Simulation summary

- CaMn2As2 (P-3m1): r²SCAN number of electrons in occupied 3d states per Mn atom 5.5, manganese 3d band centre (filled states only, valence band top at zero) -3.61 eV, number of electrons in occupied 4s states per As atom 1.7, arsenic 4s band centre (filled states only, valence band top at zero) -11.28 eV, number of electrons in occupied 4p states per As atom 4.6, arsenic 4p band centre (filled states only, valence band top at zero) -3.12 eV
- orthorhombic AlLa12Si5 (Immm): r²SCAN number of electrons in occupied 5d states per La atom 2.2, mean energy of the filled lanthanum 5d states measured from the Fermi level -1.41 eV, number of electrons in occupied 4f states per La atom 0.1, mean energy of the filled lanthanum 4f states measured from the Fermi level -1.13 eV, number of electrons in occupied 3p states per Al atom 2.3, mean energy of the filled aluminum 3p states measured from the Fermi level -0.96 eV
- trigonal PuCoNiO6 (P-31c): r²SCAN+U number of electrons in occupied 3d states per Ni atom 8.1, nickel 3d band centre (filled states only, valence band top at zero) -3.02 eV, number of electrons in occupied 3d states per Co atom 7.1, cobalt 3d band centre (filled states only, valence band top at zero) -2.67 eV, number of electrons in occupied 6d states per Pu atom 1.5, plutonium 6d band centre (filled states only, valence band top at zero) -4.51 eV
- orthorhombic Au2Pd2Ca5 (Cmce): r²SCAN number of electrons in occupied 4d states per Pd atom 9.7, mean energy of the filled palladium 4d states measured from the Fermi level -2.84 eV, number of electrons in occupied 5d states per Au atom 9.9, mean energy of the filled gold 5d states measured from the Fermi level -4.84 eV
- tetragonal In2PtPdLa (P4/nmm): r²SCAN number of electrons in occupied 5d states per La atom 1.9, mean energy of the filled lanthanum 5d states measured from the Fermi level -2.29 eV, number of electrons in occupied 4f states per La atom 0.2, mean energy of the filled lanthanum 4f states measured from the Fermi level -1.62 eV, number of electrons in occupied 4d states per Pd atom 9.3, mean energy of the filled palladium 4d states measured from the Fermi level -3.01 eV
- rhombohedral RuTlO3 (R-3): r²SCAN+rVV10 number of electrons in occupied 6s states per Tl atom 1.7, thallium 6s band centre (filled states only, valence band top at zero) -3.97 eV, number of electrons in occupied 6p states per Tl atom 0.7, thallium 6p band centre (filled states only, valence band top at zero) -3.92 eV, number of electrons in occupied 4d states per Ru atom 5.6, ruthenium 4d band centre (filled states only, valence band top at zero) -4.58 eV
- trigonal Ta2YbBa3O9 (P-3m1): r²SCAN number of electrons in occupied 5p states per Ba atom 5.9, mean energy of the filled barium 5p states measured from the Fermi level -14.46 eV, number of electrons in occupied 5d states per Yb atom 1.0, mean energy of the filled ytterbium 5d states measured from the Fermi level -5.98 eV, number of electrons in occupied 4f states per Yb atom 13.7
- monoclinic InMn2KBr6 (C2/c): r²SCAN+U+rVV10 number of electrons in occupied 5p states per In atom 0.9, number of electrons in occupied 4p states per Br atom 5.6, bromine 4p band centre (filled states only, valence band top at zero) -2.61 eV
- Fe2NiGe2 (Pmma): r²SCAN number of electrons in occupied 3d states per Fe atom 6.8, mean energy of the filled iron 3d states measured from the Fermi level -2.87 eV, number of electrons in occupied 3d states per Ni atom 8.9, mean energy of the filled nickel 3d states measured from the Fermi level -1.81 eV, number of electrons in occupied 4s states per Ge atom 1.5, mean energy of the filled germanium 4s states measured from the Fermi level -9.47 eV
- SrFe4Sn6 (Fmm2): r²SCAN number of electrons in occupied 3d states per Fe atom 6.8, mean energy of the filled iron 3d states measured from the Fermi level -2.76 eV, number of electrons in occupied 5s states per Sn atom 1.6, mean energy of the filled tin 5s states measured from the Fermi level -7.41 eV, number of electrons in occupied 5p states per Sn atom 2.8, mean energy of the filled tin 5p states measured from the Fermi level -3.14 eV
- CsRbTl2Cl8 (I-4): r²SCAN+rVV10 number of electrons in occupied 5p states per Cs atom 6.0, cesium 5p band centre (filled states only, valence band top at zero) -5.40 eV, number of electrons in occupied 4p states per Rb atom 6.0, rubidium 4p band centre (filled states only, valence band top at zero) -8.09 eV, number of electrons in occupied 6s states per Tl atom 1.0, thallium 6s band centre (filled states only, valence band top at zero) -5.58 eV
- orthorhombic NiTa2P (Amm2): r²SCAN number of electrons in occupied 5d states per Ta atom 4.1, mean energy of the filled tantalum 5d states measured from the Fermi level -2.87 eV, number of electrons in occupied 3d states per Ni atom 8.7, mean energy of the filled nickel 3d states measured from the Fermi level -2.75 eV, number of electrons in occupied 3p states per P atom 3.7, mean energy of the filled phosphorus 3p states measured from the Fermi level -5.60 eV
- Sc3CuC4 (Immm): r²SCAN number of electrons in occupied 3d states per Sc atom 1.8, mean energy of the filled scandium 3d states measured from the Fermi level -2.96 eV, number of electrons in occupied 3d states per Cu atom 9.5, mean energy of the filled copper 3d states measured from the Fermi level -3.56 eV, number of electrons in occupied 2p states per C atom 3.4, mean energy of the filled carbon 2p states measured from the Fermi level -4.59 eV
- tetragonal Y5Ge2Sb (I4/mcm): r²SCAN number of electrons in occupied 4d states per Y atom 2.0, mean energy of the filled yttrium 4d states measured from the Fermi level -1.86 eV, number of electrons in occupied 4s states per Ge atom 1.4, mean energy of the filled germanium 4s states measured from the Fermi level -8.47 eV, number of electrons in occupied 4p states per Ge atom 3.2, mean energy of the filled germanium 4p states measured from the Fermi level -2.25 eV
- Ba2LuReO6 (Fm-3m): r²SCAN number of electrons in occupied 5d states per Re atom 4.3, mean energy of the filled rhenium 5d states measured from the Fermi level -4.96 eV, number of electrons in occupied 2p states per O atom 5.0, mean energy of the filled oxygen 2p states measured from the Fermi level -4.48 eV
- tetragonal Bi4Pd15La (P4/mmm): r²SCAN number of electrons in occupied 5d states per La atom 2.2, mean energy of the filled lanthanum 5d states measured from the Fermi level -3.17 eV, number of electrons in occupied 4f states per La atom 0.3, mean energy of the filled lanthanum 4f states measured from the Fermi level -2.57 eV, number of electrons in occupied 4d states per Pd atom 9.3, mean energy of the filled palladium 4d states measured from the Fermi level -2.88 eV
- tetragonal ZnCd2Hg2Se5 (I-4m2): r²SCAN+rVV10 number of electrons in occupied 4p states per Se atom 5.1, selenium 4p band centre (filled states only, valence band top at zero) -2.43 eV
- monoclinic TiMnMg2N4 (P2/m): r²SCAN number of electrons in occupied 3d states per Mn atom 5.0, manganese 3d band centre (filled states only, valence band top at zero) -3.63 eV, number of electrons in occupied 3d states per Ti atom 2.2, titanium 3d band centre (filled states only, valence band top at zero) -3.66 eV, number of electrons in occupied 2p states per N atom 4.5, nitrogen 2p band centre (filled states only, valence band top at zero) -3.25 eV
- monoclinic Cu3Mo4Y2C3 (C2/c): r²SCAN number of electrons in occupied 4d states per Y atom 2.2, mean energy of the filled yttrium 4d states measured from the Fermi level -2.78 eV, number of electrons in occupied 4d states per Mo atom 5.1, mean energy of the filled molybdenum 4d states measured from the Fermi level -3.12 eV, number of electrons in occupied 3d states per Cu atom 9.7, mean energy of the filled copper 3d states measured from the Fermi level -2.95 eV
- monoclinic Al9Pd3Sr2 (C2/c): r²SCAN number of electrons in occupied 4d states per Pd atom 9.3, mean energy of the filled palladium 4d states measured from the Fermi level -4.15 eV, number of electrons in occupied 3p states per Al atom 2.3, mean energy of the filled aluminum 3p states measured from the Fermi level -3.26 eV
- TlHSO4 (P21/m): r²SCAN number of electrons in occupied 3p states per S atom 1.3, sulfur 3p band centre (filled states only, valence band top at zero) -6.15 eV, number of electrons in occupied 2p states per O atom 4.8, oxygen 2p band centre (filled states only, valence band top at zero) -2.93 eV
- monoclinic C15H17F2NO2 (P21): r²SCAN+rVV10 number of electrons in occupied 2p states per N atom 3.5, nitrogen 2p band centre (filled states only, valence band top at zero) -4.02 eV, number of electrons in occupied 2p states per F atom 5.2, fluorine 2p band centre (filled states only, valence band top at zero) -6.90 eV
- Fr3RbS2 (P-4m2): r²SCAN+rVV10 number of electrons in occupied 4p states per Rb atom 6.0, rubidium 4p band centre (filled states only, valence band top at zero) -11.32 eV, number of electrons in occupied 3p states per S atom 5.4, sulfur 3p band centre (filled states only, valence band top at zero) -0.46 eV
- tetragonal MnMoLaSi2 (I-4m2): r²SCAN number of electrons in occupied 3d states per Mn atom 5.6, mean energy of the filled manganese 3d states measured from the Fermi level -2.68 eV, number of electrons in occupied 3p states per Si atom 3.0, mean energy of the filled silicon 3p states measured from the Fermi level -2.95 eV
- cubic SnIrZr (F-43m): r²SCAN number of electrons in occupied 4d states per Zr atom 2.8, mean energy of the filled zirconium 4d states measured from the Fermi level -2.03 eV, number of electrons in occupied 5d states per Ir atom 8.1, mean energy of the filled iridium 5d states measured from the Fermi level -2.56 eV, number of electrons in occupied 5s states per Sn atom 1.4, mean energy of the filled tin 5s states measured from the Fermi level -7.54 eV
- monoclinic LaSrBa2O4 (P2/m): r²SCAN number of electrons in occupied 2p states per O atom 5.1, mean energy of the filled oxygen 2p states measured from the Fermi level -4.42 eV
- tetragonal ZnNi4Sr2As3 (P-4m2): r²SCAN number of electrons in occupied 3d states per Ni atom 9.0, mean energy of the filled nickel 3d states measured from the Fermi level -1.82 eV, number of electrons in occupied 3d states per Zn atom 10, mean energy of the filled zinc 3d states measured from the Fermi level -7.65 eV, number of electrons in occupied 4s states per As atom 1.7, mean energy of the filled arsenic 4s states measured from the Fermi level -11.69 eV
- orthorhombic LaSiAs3 (Pbca): r²SCAN number of electrons in occupied 4p states per As atom 3.6, mean energy of the filled arsenic 4p states measured from the Fermi level -2.31 eV
- orthorhombic Al4CoPr (Pmma): r²SCAN number of electrons in occupied 5d states per Pr atom 2.5, mean energy of the filled praseodymium 5d states measured from the Fermi level -2.64 eV, number of electrons in occupied 3d states per Co atom 8.1, mean energy of the filled cobalt 3d states measured from the Fermi level -2.17 eV, number of electrons in occupied 3p states per Al atom 2.1, mean energy of the filled aluminum 3p states measured from the Fermi level -3.67 eV
- tetragonal Li2NaAsSe4 (I-42m): r²SCAN+rVV10 number of electrons in occupied 4s states per As atom 1.5, arsenic 4s band centre (filled states only, valence band top at zero) -12.24 eV, number of electrons in occupied 4p states per As atom 2.9, number of electrons in occupied 4p states per Se atom 4.8, selenium 4p band centre (filled states only, valence band top at zero) -1.79 eV
- rhombohedral Ca3Te2 (R-3m): r²SCAN+rVV10 number of electrons in occupied 5s states per Te atom 1.9, mean energy of the filled tellurium 5s states measured from the Fermi level -12.03 eV, number of electrons in occupied 5p states per Te atom 5.4, mean energy of the filled tellurium 5p states measured from the Fermi level -3.62 eV
- Y4Ir3Ge (Pmm2): r²SCAN number of electrons in occupied 4p states per Ge atom 3.1, mean energy of the filled germanium 4p states measured from the Fermi level -2.70 eV